Q: What does r2SCAN+rVV10 give for YAsS3 [Ama2]?
A: The vib. entropy (50 K) is 22.5 J/(mol K), the vib. entropy (100 K) is 58.5 J/(mol K), the vib. entropy (200 K) is 119.5 J/(mol K), the vib. entropy (298 K) is 163.0 J/(mol K), the vib. entropy (600 K) is 246.0 J/(mol K) and the vib. entropy (1000 K) is 309.0 J/(mol K).